We ran DFT-HSE06 on the (10-1) monoclinic RbMnF4·H2O surface (space group C2/c) (terminated by H over HO, from the bulk band edges) and found that its conduction band minimum below the vacuum level is 3.49 eV.
When a sheet of GaTeSiAs (two layers, parallel, Te over Te) is calculated with PBEsol+D3(BJ) (remark: doubtful), the conduction band minimum below the vacuum level is 4.40 eV.
We ran DFT-HSE06 on the (010) orthorhombic MgVO3 surface (space group Cmcm) (10.1 Å film) and found that its conduction band minimum below the vacuum level is 2.94 eV.
We ran DFT-HSE06 on the (100) surface of C9H11ClCuN6 (space group Pmn21) (ending in CuC3N2H3Cl over H, from the bulk band edges) and found that its conduction band minimum below the vacuum level is 3.32 eV.
When the (100) surface of Bi3FeO7 (space group P21) (ending in 2 Bi over O, from the bulk band edges) is calculated with r²SCAN+U, the conduction band minimum below the vacuum level is 4.05 eV.
We ran DFT-HSE06 on the (10-11) rhombohedral VFe4AlSi2 surface (space group R-3m) (terminated by half a layer of Al over Fe, from the bulk band edges) and found that its conduction band minimum below the vacuum level is 2.86 eV.
When the (100) cubic ordered Ga0.75Al0.25Sb surface (space group P-43m) (terminated by half a layer of Ga over 2 Sb, from the bulk band edges) is calculated with DFT-HSE06, the conduction band minimum below the vacuum level is 3.61 eV.
We ran DFT-HSE06 on the (100) orthorhombic Ba3Sb4 surface (space group Fdd2) (terminated by 2 Sb over 3 Ba, from the bulk band edges) and found that its conduction band minimum below the vacuum level is 3.02 eV.
When the (110) monoclinic SrGe2F6 surface (space group C2/m) (terminated by F over Ge, from the bulk band edges) is calculated with r²SCAN+rVV10, the conduction band minimum below the vacuum level is 2.32 eV.
We ran DFT-HSE06 on the (101) surface of Ca11Si4O18S (space group I4/mmm) (ending in Ca over 2 O, from the bulk band edges) and found that its conduction band minimum below the vacuum level is 0.87 eV.
When the (110) surface of Cu2HgSiSe3S (space group Cm) (ending in half a plane of Hg over Se, from the bulk band edges) is calculated with DFT-r2SCAN, the conduction band minimum below the vacuum level is 4.38 eV.
We ran DFT-PBEsol on the (100) surface of Ag2SnSTe2 (space group Cmc21) (13.2 Å film) and found that its conduction band minimum below the vacuum level is 4.56 eV.
We ran DFT-r2SCAN on the (111) monoclinic MgH4C4O6 surface (space group C2/c) (terminated by half a layer of H over O, from the bulk band edges) and found that its conduction band minimum below the vacuum level is 2.81 eV.
We ran HSE06+D3(BJ) on a 2D slab of orthorhombic AuGaTe2 (space group Ibam) (2 layers) and found that its conduction band minimum below the vacuum level is 4.33 eV.
When the (0001) surface of BiF3 (space group P-3c1) (7.2 Å film) is calculated with HISS, the conduction band minimum below the vacuum level is 3.08 eV.
When the (100) tetragonal Ba7SrTi8O24 surface (space group I4mm) (terminated by Ti8O16 over Ba7SrO8, from the bulk band edges) is calculated with DFT-HSE06, the conduction band minimum below the vacuum level is 4.00 eV.
We ran DFT-HSE06 on the (001) beta-BaMo2TeO9 surface (terminated by Ba over O, from the bulk band edges) and found that its conduction band minimum below the vacuum level is 2.38 eV.
We ran DFT-HSE06 on the (100) tetragonal Mg2CdZnSe4 surface (space group I-42m) (8.9 Å film) and found that its conduction band minimum below the vacuum level is 5.34 eV.
We ran DFT-HSE06 on the (100) monoclinic C6H8ClCuN2 surface (space group C2/c) (terminated by 2 H over H, from the bulk band edges) and found that its conduction band minimum below the vacuum level is 2.00 eV.
When the (-123) triclinic Ca(H2PO4)2·H2O surface (space group P-1) (terminated by H over H (out of CaH4O5), O (out of HPO2), H2O (out of CaH4O5), O (out of PO2), PO (out of PO2), H, CaH2O4 (out of CaH4O5), HPO (out of HPO2), HPO2, CaH3O5 (out of CaH4O5) and PO2, from the bulk band edges) is calculated with r²SCAN+rVV10, the conduction band minimum below the vacuum level is 0.97 eV.
When the (100) surface of C6H15NO8 (space group P21) (ending in H (out of HO) over H, O (out of HO) and H, from the bulk band edges) is calculated with DFT-HSE06, the conduction band minimum below the vacuum level is 1.07 eV.
We ran DFT-r2SCAN on the (001) surface of Sr2MgRhO6 (space group I4/m) (ending in MgRhO4 over Sr2O2, from the bulk band edges) and found that its conduction band minimum below the vacuum level is 5.51 eV.
When the (010) orthorhombic LaSi3N5 surface (space group P2_12_12_1) (terminated by N over Si, from the bulk band edges) is calculated with DFT-r2SCAN, the conduction band minimum below the vacuum level is 1.69 eV.
We ran DFT-r2SCAN on the (110) orthorhombic Ba4Ti3O10 surface (space group Fmm2) (terminated by half a layer of O over half a layer of O, BaO, Ti, half a layer of O and BaO, from the bulk band edges) and found that its conduction band minimum below the vacuum level is 2.90 eV.
We ran r²SCAN+rVV10 on the (100) cubic ordered Mg0.75Zn0.25Te surface (space group P-43m) (terminated by half a layer of Mg over 2 Te, from the bulk band edges) and found that its conduction band minimum below the vacuum level is 4.57 eV.
We ran DFT-HSE06 on a (110)-oriented surface of orthorhombic zinc orthostannate (Zn2SnO4) (space group Cmmm) (terminated by Zn over O, from the bulk band edges) and found that its conduction band minimum below the vacuum level is 4.78 eV. Measurements on Zn2SnO4 (Fd-3m) find a surface electron affinity of 4.33 eV.
When the (101) tetragonal Ho3PON4 surface (space group I4/mcm) (terminated by half a layer of ON2 over Ho, N, HoP, N, Ho, ON2 and Ho, from the bulk band edges) is calculated with DFT-r2SCAN (remark: 4f levels left out), the conduction band minimum below the vacuum level is 2.66 eV.
We ran HISS on the (010) orthorhombic Ag2CrGaF8 surface (space group Cmmm) (3.8 Å film) and found that its conduction band minimum below the vacuum level is 3.61 eV.